## FOY(101) surface (space group #62), outermost layer F (out of YF), subsurface Y (out of YF) and O, from the bulk band edges
HSE06 hybrid DFT results
VBM depth below vacuum: 6.72 eV

## CCo2InRu (space group #123)
r2SCAN meta-GGA results
atomic volume: 12.1 A^3/atom

## GaSb2Zn (space group #122), Sb-121 Mossbauer data
r²SCAN+rVV10 results
isomer shift (IS) at the Sb site relative to InSb: 0.10 mm/s
Mössbauer quadrupole coupling of antimony: -2.53 mm/s
EFG Vzz (Sb): 5.77 ×10²¹ V/m²
(Vxx − Vyy)/Vzz at the Sb site: 0.78

## CaGa2MgPt2 (space group #164)
r2SCAN meta-GGA results
modulus of elasticity in shear: 36.5 GPa
modulus of elasticity: 95.9 GPa
Poisson's ratio (μ): 0.31
crystallographic density Dx: 8.71 g/cm^3
K: 76.3 GPa
universal anisotropy factor AU: 0.93

## MgO5Se2(010) surface (space group #60), outermost layer Mg, subsurface 3 O, 2 Se, 2 O, 2 O, 2 Se, 3 O, Mg and Mg, from the bulk band edges
r2SCAN meta-GGA results
E_vac − E_CBM: 3.34 eV

## F11NaTiZr2 (space group #12)
r²SCAN+U results
modulus of elasticity in shear: 26.0 GPa
modulus of elasticity: 69.2 GPa
Poisson's ratio (μ): 0.33
crystallographic density Dx: 3.46 g/cm^3
K: 65.4 GPa
universal anisotropy factor AU: 6.6

## CeF8LaLi2 (space group #82)
r²SCAN+U results
electron effective mass for density of states calculations: 50 m0
effective density of states in the conduction band at 300 K: 8.8e+21 cm^-3
energy distance to the next-lowest conduction band with the same spin orientation: 0.01 eV
energy of the opposite-spin conduction band minimum above the CBM: 0.86 eV
DOS effective mass m*_DOS (holes): 36 m0
effective DOS Nv (T = 300 K): 5.4e+21 cm^-3

## C14H14Cl2N2O4Zn (space group #15)
r²SCAN+rVV10 shifted to the HSE06 gap results
refractive index at 589 nm at 20° to the c axis: 1.74
refractive index for 589 nm light polarised parallel to the b-axis: 1.74
principal refractive index at 589 nm (12° from a): 1.89

## Al3In2RhSc3 (space group #189)
r2SCAN meta-GGA results
spectral reflectance R(λ) at 450 nm: 45 %
spectral reflectance R(λ) at 550 nm: 49 %
spectral reflectance R(λ) at 633 nm: 54 %
spectral reflectance R(λ) at 650 nm: 54 %

## C6H16Cl6N4O4Re (space group #2)
r²SCAN+rVV10 results
carbon 2p occupation number per atom: 2.5
mean energy of the filled carbon 2p states measured from the valence band edge: -6.03 eV
oxygen 2p occupation number per atom: 5.0
mean energy of the filled oxygen 2p states measured from the valence band edge: -5.11 eV
chlorine 3p occupation number per atom: 5.5
mean energy of the filled chlorine 3p states measured from the valence band edge: -2.64 eV

## amorphous Si0.56Zr0.23B0.21O1.89
r²SCAN+rVV10 results
remark: a learned potential made the glass
cv (harmonic, 500 K): 0.824 kJ/(kg K)
cv (harmonic, 600 K): 0.876 kJ/(kg K)

## AlAs5Ga2La2 (space group #119), constrained to the In2Ga2AlAs5 lattice
DFT (PBEsol) results
lowest optical-branch frequency at the BZ center (negative for an imaginary mode): -63.92 1/cm

## I4/mmm Ba3In2O6(001) on P-4m2 AlInP2(100) [zincblende (110)], fit 3
r²SCAN+rVV10 with HSE06 band edges results
valence band step from AlInP2 to Ba3In2O6: -1.67 eV
conduction band step from AlInP2 to Ba3In2O6: -1.74 eV

## AlP2Ti6 (space group #189)
r2SCAN meta-GGA results
dip position in the reflection spectrum: 520 nm
reflectivity at the dip: 42 %

## AgAu8Ga2 (space group #12)
r2SCAN meta-GGA results
silver 4d occupation number per atom: 9.9
occupied Ag 4d band centre relative to EF: -4.51 eV
gold 5d occupation number per atom: 9.7
occupied Au 5d band centre relative to EF: -4.71 eV
gallium 4s occupation number per atom: 1.4
occupied Ga 4s band centre relative to EF: -6.86 eV

## BiI6KSr (space group #149)
DD-PBE0 results
theoretical minimum direct energy gap: 4.500 eV

## amorphous Si24S53Se13Te10
r²SCAN with HSE06's shift results
remark: a learned potential made the glass; this method failed a lab check: Tauc gap, between like materials
theoretical Tauc band gap: 1.690 eV

## Br6Mg2Sr (space group #162)
r²SCAN+rVV10 results
abs(CQ) for Mg: 0.098 MHz
frequency of the uppermost Mg NQR line: 0.030 MHz
EFG Vzz (Br): -13.7 ×10²¹ V/m²
(Vxx − Vyy)/Vzz at the Br site: 0.14
abs(CQ) for Br: 102 MHz
frequency of the uppermost Br NQR line: 51.2 MHz

## Ba2GeO10Si3 (space group #4)
r2SCAN meta-GGA results
elastic constant C46: -0.2 GPa

## CaLaO6Ti2 (space group #3)
r²SCAN+U shifted to the HSE06 gap results
theoretical offset of the absorption onset above the band gap: 0.23 eV
direct optical absorption onset E_onset at 10 μm⁻¹: 1.22 eV
limiting efficiency of a 0.5-micrometre-thick solar cell based on the direct absorption spectrum: 23.2 %

## CoFeNi2 (space group #139)
r²SCAN + SOC results
orbital moment of Co for c-axis magnetisation: 0.067 μ_B
orbital moment of Ni for c-axis magnetisation: 0.039 μ_B
mL(Co) with spins along the a direction: 0.064 μ_B
mL(Ni) with spins along the a direction: 0.034 μ_B

## BiCdSb (space group #5)
r²SCAN+rVV10 results
abs. cross section per particle volume (small sphere in water, 400–700 nm): 9.4 μm²/μm³
abs. cross section per particle volume (small sphere in water, 700–1350 nm): 2.4 μm²/μm³

## Bi7F11O5 (space group #5), V_Bi[0], Wyckoff 2a, (x, y, z) = (0, 0, 0), Bi-rich chemical potentials
r2SCAN meta-GGA results
defect formation energy (no ionic relaxation): 9.45 eV
total magnetic moment change ΔM: 1 μ_B

## P2Sc3Ti (space group #194), under 6 GPa
vdW-DF2 results
DOS within ~0.4 eV of EF: 0.892 states/eV per atom

## CuNi3Sn4Sr2 (space group #115)
r2SCAN meta-GGA results
Fermi-level DOS including spin-orbit effects: 0.49 per eV per atom

## Ba2Ge4Rh5 (space group #69)
r2SCAN meta-GGA results
modulus of elasticity in shear: 48.1 GPa
modulus of elasticity: 125 GPa
Poisson's ratio (μ): 0.30
crystallographic density Dx: 8.20 g/cm^3
K: 103 GPa
universal anisotropy factor AU: 0.55

## Ge4La2PdPt3 (space group #115)
r2SCAN meta-GGA results
Fermi-level DOS including spin-orbit effects: 0.51 per eV per atom

## As8CrGe7Te20 (space group #1)
r²SCAN+rVV10 results
remark: the magnetic order is undecided
max. atomic moment: 3.60 μ_B
magnetization: 0.05 T
magnetic energy difference ΔE = E_other − EFM (lowest-energy other order): 0.0 meV per magnetic atom

## AgAlGeS4 (space group #82)
DFT (PBEsol) results
εs: 9.2

## CaPt7Si2Sr2 (space group #166)
r2SCAN meta-GGA results
Fermi-level DOS including spin-orbit effects: 0.35 per eV per atom

## Ga2IrRuY (space group #119)
r2SCAN meta-GGA results
Bader partial charge averaged over Y sites: 1.85 e
Bader partial charge averaged over Ru sites: -0.74 e
Bader partial charge averaged over Ir sites: -1.31 e
Bader partial charge averaged over Ga sites: 0.10 e

## TlHg2InCl4 (space group P1)
r²SCAN+rVV10 results
mh at 5° to [100]: 0.26 m0
mh at 24° to the (001) plane normal: 0.92 m0
effective mass of holes at 16° to the ac-plane normal: 3.2 m0